Simulation summary

IrCa$_{3}$O$_{6}$ (space group R$\bar{3}$, no. 148) was studied in r²SCAN, where its heat capacity at 50 K and constant volume equals 23 J/(mol K), its heat capacity at 100 K and constant volume equals 76 J/(mol K), its heat capacity at 200 K and constant volume equals 156 J/(mol K), its heat capacity at 298 K and constant volume equals 195 J/(mol K), its heat capacity at 600 K and constant volume equals 233 J/(mol K) and its heat capacity at 1000 K and constant volume equals 243 J/(mol K). In experiments on CoAsS (cobaltite, Pca21), the heat capacity is 67.2 J/(mol K) (288 to 372 K). Within r²SCAN, CoAsS (cobalt sulfarsenide) (space group Pmn2$_{1}$, no. 31) is found to have a heat capacity at 50 K and constant volume of 6.3 J/(mol K), a heat capacity at 100 K and constant volume of 27.6 J/(mol K), a heat capacity at 200 K and constant volume of 54.9 J/(mol K), a heat capacity at 298 K and constant volume of 64.8 J/(mol K), a heat capacity at 600 K and constant volume of 72.0 J/(mol K) and a heat capacity at 1000 K and constant volume of 73.8 J/(mol K). Sc$_{2}$P$_{3}$N$_{7}$ (space group P$\bar{4}$2$_{1}$m, no. 113) was studied in r²SCAN, where its heat capacity at 50 K and constant volume equals 12 J/(mol K), its heat capacity at 100 K and constant volume equals 50 J/(mol K), its heat capacity at 200 K and constant volume equals 125 J/(mol K), its heat capacity at 298 K and constant volume equals 176 J/(mol K), its heat capacity at 600 K and constant volume equals 251 J/(mol K) and its heat capacity at 1000 K and constant volume equals 280 J/(mol K). MgAl$_{2}$Cl$_{8}$ (magnesium tetrachloroaluminate) (space group C2/c, no. 15) was studied in r2SCAN+rVV10, where its heat capacity at 50 K and constant volume equals 82 J/(mol K), its heat capacity at 100 K and constant volume equals 153 J/(mol K), its heat capacity at 200 K and constant volume equals 218 J/(mol K), its heat capacity at 298 K and constant volume equals 243 J/(mol K), its heat capacity at 600 K and constant volume equals 265 J/(mol K) and its heat capacity at 1000 K and constant volume equals 271 J/(mol K). Within r2SCAN+U, Sr2FeSbO6 (space group P21/c) is found to have a heat capacity at 50 K and constant volume of 35 J/(mol K), a heat capacity at 100 K and constant volume of 94 J/(mol K), a heat capacity at 200 K and constant volume of 166 J/(mol K), a heat capacity at 298 K and constant volume of 201 J/(mol K), a heat capacity at 600 K and constant volume of 234 J/(mol K) and a heat capacity at 1000 K and constant volume of 244 J/(mol K). Within r²SCAN, InPd$_{2}$Th$_{2}$ (space group P4/mbm, no. 127) is found to have a heat capacity at 50 K and constant volume of 73.0 J/(mol K), a heat capacity at 100 K and constant volume of 107.0 J/(mol K), a heat capacity at 200 K and constant volume of 120.0 J/(mol K), a heat capacity at 298 K and constant volume of 122.5 J/(mol K), a heat capacity at 600 K and constant volume of 124.0 J/(mol K) and a heat capacity at 1000 K and constant volume of 124.5 J/(mol K). Within r2SCAN+U, Ti$_{3}$NiZnMgO$_{9}$ (space group P3, no. 143) is found to have a heat capacity at 50 K and constant volume of 22 J/(mol K), a heat capacity at 100 K and constant volume of 92 J/(mol K), a heat capacity at 200 K and constant volume of 213 J/(mol K), a heat capacity at 298 K and constant volume of 279 J/(mol K), a heat capacity at 600 K and constant volume of 345 J/(mol K) and a heat capacity at 1000 K and constant volume of 363 J/(mol K). ZnAg$_{2}$SiS$_{4}$ (space group Pc, no. 7) was studied in r²SCAN, where its heat capacity at 50 K and constant volume equals 61.6 J/(mol K), its heat capacity at 100 K and constant volume equals 108.0 J/(mol K), its heat capacity at 200 K and constant volume equals 157.6 J/(mol K), its heat capacity at 298 K and constant volume equals 176.8 J/(mol K), its heat capacity at 600 K and constant volume equals 193.6 J/(mol K) and its heat capacity at 1000 K and constant volume equals 197.6 J/(mol K). Within r²SCAN, CsHSeO4 (space group P21/c) is found to have a heat capacity at 50 K and constant volume of 50.4 J/(mol K), a heat capacity at 100 K and constant volume of 72.8 J/(mol K), a heat capacity at 200 K and constant volume of 100.1 J/(mol K), a heat capacity at 298 K and constant volume of 119.0 J/(mol K), a heat capacity at 600 K and constant volume of 147.7 J/(mol K) and a heat capacity at 1000 K and constant volume of 161.0 J/(mol K). In the lab, CaF2 (fluorite, Fm-3m) shows a heat capacity of 67.03 J/(mol K) (298 K). Within r²SCAN, CaF$_{2}$ (calcium fluoride) (space group Pnma, no. 62) is found to have a heat capacity at 50 K and constant volume of 8.7 J/(mol K), a heat capacity at 100 K and constant volume of 30.3 J/(mol K), a heat capacity at 200 K and constant volume of 56.1 J/(mol K), a heat capacity at 298 K and constant volume of 65.1 J/(mol K), a heat capacity at 600 K and constant volume of 72.3 J/(mol K) and a heat capacity at 1000 K and constant volume of 73.8 J/(mol K). Cu3NbTe2S2 (space group Cmm2) was studied in r²SCAN, where its heat capacity at 50 K and constant volume equals 64.0 J/(mol K), its heat capacity at 100 K and constant volume equals 125.6 J/(mol K), its heat capacity at 200 K and constant volume equals 172.0 J/(mol K), its heat capacity at 298 K and constant volume equals 185.6 J/(mol K), its heat capacity at 600 K and constant volume equals 196.0 J/(mol K) and its heat capacity at 1000 K and constant volume equals 198.4 J/(mol K). Sr$_{2}$GeSe$_{2}$S$_{2}$ (space group P2$_{1}$/m, no. 11) was studied in r2SCAN+rVV10, where its heat capacity at 50 K and constant volume equals 67.2 J/(mol K), its heat capacity at 100 K and constant volume equals 116.2 J/(mol K), its heat capacity at 200 K and constant volume equals 151.9 J/(mol K), its heat capacity at 298 K and constant volume equals 163.1 J/(mol K), its heat capacity at 600 K and constant volume equals 171.5 J/(mol K) and its heat capacity at 1000 K and constant volume equals 173.6 J/(mol K).